First-principles data

[r²SCAN+rVV10] rhombohedral NiPt3O8 (R-3m): layer ionisation energy = 7.58 eV, layer electron affinity = 6.44 eV, layer thickness between outermost nuclei = 1.98 Å, layer strain when freed = -0.3 %, layer spacing in the crystal = 4.26 Å, shortest contact between layers = 2.88 Å
[r²SCAN+rVV10] monoclinic ScSbS3 (P21/m): layer ionisation energy = 5.84 eV, layer electron affinity = 4.78 eV, layer thickness between outermost nuclei = 6.17 Å, layer spacing in the crystal = 9.11 Å, shortest contact between layers = 3.72 Å